| Formula | Space group | Method | Result |
|---|---|---|---|
| PtTl | P6/mmm, #191 | r2SCAN | cell volume 131.2 Å³; number of atoms in the cell 6 |
| HfZrSiGeO8 | I-4m2 | RPBE | unit-cell volume (24 atoms) 284.4 Å³ |
| FeIn$_{2}$Se$_{4}$ | I$\bar{4}$2m, #121 | PET-OMat-S (machine-learned potential) | unit cell volume 399.6 Å³; number of formula units Z 2 |
| ThTlAuSeS$_{2}$ | Cmcm, #63 | PET-OMat-S (machine-learned potential) | unit cell volume (24 atoms) 677.1 Å³ |
| C$_{12}$H$_{8}$O$_{2}$S | C2/c, #15 | HSE06+D3 | unit cell volume (92 atoms) 963.5 Å³ |
| In3Ga2Al3P8 | Cm | r2SCAN | conventional cell volume 711.6 Å³; number of formula units Z 2; volume per atom 22.24 Å³ |
| PtSnO$_{4}$ | P2/m, #10 | r2SCAN | unit-cell volume (Z = 1) 68.94 Å³ |
| BaCaMo$_{2}$N$_{2}$ | P$\bar{4}$m2, #115 | MS-PBEl | unit cell volume 115.8 Å³; number of formula units Z 1; volume per atom 19.31 Å³ |
| ordered Sc$_{0.5}$Al$_{0.5}$N | P3m1, #156 | revPBE | conventional cell volume 51.02 Å³; number of atoms in the cell 4 |
| chalcopyrite AgAlS$_{2}$ | - | MACE-MPA-0 (machine-learned potential) | unit cell volume 348.3 Å³; number of atoms in the cell 16 |
| KCrVO$_{6}$ | P$\bar{1}$, #2 | r2SCAN+U | unit-cell volume (18 atoms) 258.8 Å³ |
| BeGeN$_{2}$ | Pmc2$_{1}$, #26 | HSE06 | cell volume V (Z = 2) 72.96 Å³ |
| InCrBr$_{7}$ | P$\bar{1}$, #2 | r2SCAN+U+rVV10 | unit cell volume (72 atoms) 2130 Å³ |
| MgFePt2 | P4/mmm | PBEsol | unit cell volume (4 atoms) 57.55 Å³ |
| RaLa$_{2}$H$_{8}$ | Immm, #71 | r2SCAN | volume of the unit cell (22 atoms) 297.4 Å³ |
| LiNbO3-type LiOsO$_{3}$ | - | PBEsol | cell volume V (hexagonal axes, 30 atoms) 292.1 Å³ |
| CdGe$_{2}$HfO$_{5}$ | P3m1, #156 | rev-vdW-DF2 | cell volume 133.5 Å³; number of atoms in the cell 9 |
| orthorhombic NaSc(SeO₃)₂ | Pnma | PBEsol | conventional cell volume 571.2 Å³; number of atoms in the cell 40; volume per atom 14.28 Å³ |
| Rb$_{3}$EuF$_{7}$ | Cm, #8 | r2SCAN | cell volume V (Z = 2) 462.4 Å³; volume per atom 21.02 Å³ |
| La5RhIn2 | Pbam | r2SCAN+rVV10 | volume of the unit cell (16 atoms) 505.3 Å³ |
| Ti$_{8}$Mo$_{4}$CN$_{3}$ | P$\bar{3}$m1, #164 | PBEsol | conventional cell volume 205.6 Å³; number of atoms in the cell 16 |
| C$_{26}$H$_{16}$Se$_{2}$ | P2$_{1}$/c, #14 | rVV10 | conventional cell volume 910.7 Å³; number of formula units Z 2; volume per atom 10.35 Å³ |
| NbCu$_{5}$ | Cmmm, #65 | r2SCAN | unit cell volume (12 atoms) 152.3 Å³; volume per atom 12.69 Å³ |
| Pd$_{4}$CuAl$_{3}$ | P4/mmm, #123 | PET-MAD-S 1.6 (machine-learned potential) | cell volume 111.5 Å³; number of formula units Z 1 |